First-principles data

Nb3Ru2Au (P4/mmm, no. 123) by r2SCAN meta-GGA → Re(ε) at 633 nm 0.98, imaginary part of the dielectric function at 633 nm 31
2H-niobium(IV) selenide by r2SCAN+rVV10 → Re(ε) at 633 nm 11, imaginary part of the dielectric function at 633 nm 5.8
NiAl (Pmmn) by r2SCAN meta-GGA → Re(ε) at 633 nm 0.72, imaginary part of the dielectric function at 633 nm 11
TiPTe (Immm, no. 71) by r2SCAN meta-GGA → Re(ε) at 633 nm 12, imaginary part of the dielectric function at 633 nm 16
La2Pt6Ge (C2/m, no. 12) by r2SCAN meta-GGA → Re(ε) at 633 nm -1.6, imaginary part of the dielectric function at 633 nm 24
HoIrGe (Pnma) by r2SCAN meta-GGA → Re(ε) at 633 nm 6.2, imaginary part of the dielectric function at 633 nm 13
Sc4PdPtCu2 (R-3m, no. 166) by r2SCAN meta-GGA → Re(ε) at 633 nm -4.0, imaginary part of the dielectric function at 633 nm 5.9